{"formula": "chalcopyrite BeSiAs2", "sg": "I-42d", "xc": "r²SCAN", "E_form [eV atom⁻¹]": -0.29}
{"formula": "ZnCeGe", "sg": "P63/mmc", "xc": "GGA-PBEsol", "E_form [eV atom⁻¹]": -0.56}
{"formula": "In2K2Sb2O", "sg": "C2/m", "xc": "r2SCAN+rVV10", "E_form [eV atom⁻¹]": -0.83}
{"formula": "SnTi2O6", "sg": "Pbcn", "xc": "r²SCAN", "E_form [eV atom⁻¹]": -2.82}
{"formula": "SmNaP2S6", "sg": "P21/c", "xc": "rVV10", "E_form [eV atom⁻¹]": -0.97}
{"formula": "Cu6LaAs2", "sg": "P4/mmm", "xc": "PET-OMAD-S (machine-learned potential)", "E_form [eV atom⁻¹]": -0.34}
{"formula": "ZrRhCoTe6", "sg": "Pm", "xc": "r2SCAN+rVV10", "E_form [eV atom⁻¹]": -0.55}
{"formula": "B4PN3", "sg": "Imm2", "xc": "RPA@r2SCAN", "E_form [eV atom⁻¹]": -0.69}
{"formula": "InB3As4", "sg": "P-4m2", "xc": "SCAN", "remark": "doubtful: it includes the strain energy of another functional's geometry", "E_form [eV atom⁻¹]": 0.07}
{"formula": "WMnCa2N4", "sg": "Pmn21", "xc": "r²SCAN", "E_form [eV atom⁻¹]": -1.04}
{"formula": "Ir2Mn2Ca3O12", "sg": "P1", "xc": "r2SCAN+U", "E_form [eV atom⁻¹]": -1.98}
{"formula": "MnCr2C2", "sg": "Pnma", "xc": "r²SCAN", "E_form [eV atom⁻¹]": 0.01}